- rhombohedral In6NP4As in R3, (0001) in-plane biaxial strain of +2%: r2SCAN+rVV10 energy relative to the unstrained cell 8.802 meV/atom, mean in-plane stress, positive in tension 2.852 GPa
- orthorhombic Ga2Al3As3Sb2 in Imm2, (001) in-plane biaxial strain of +1.5%: MACE-MPA-0+D3(BJ) (machine-learned potential) energy relative to the unstrained cell 2.384 meV/atom, mean in-plane stress, positive in tension 1.003 GPa
- trigonal Zr2PtS6 in P-31m, (0001) in-plane biaxial strain of +1%: LDA energy relative to the unstrained cell 1.481 meV/atom, mean in-plane stress, positive in tension 1.229 GPa
- trigonal AuAgCl6 in P312, +2.25% biaxial strain parallel to (0001), zero out-of-plane strain: PBEsol energy relative to the unstrained cell 4.032 meV/atom, mean in-plane stress, positive in tension 1.374 GPa
- orthorhombic Ir5Au in Cmmm, (100) in-plane biaxial strain of +2%: CHGNet 0.3.0 (machine-learned potential) energy relative to the unstrained cell 6.552 meV/atom, mean in-plane stress, positive in tension 3.198 GPa
- tetragonal Ca4AsSbO in I4mm, (100) in-plane biaxial strain of -0.8%: PBEsol energy relative to the unstrained cell 1.232 meV/atom, mean in-plane stress, positive in tension -0.961 GPa
- tetragonal silicon disulfide, (100) in-plane biaxial strain of -0.8%: r2SCAN energy relative to the unstrained cell 0.835 meV/atom, mean in-plane stress, positive in tension -0.676 GPa
- hexagonal tungsten disilicide in P6222, (10-10) in-plane biaxial strain of +2%: PET-MAD-S 1.6+D3(BJ) (machine-learned potential) energy relative to the unstrained cell 15.67 meV/atom, mean in-plane stress, positive in tension 9.320 GPa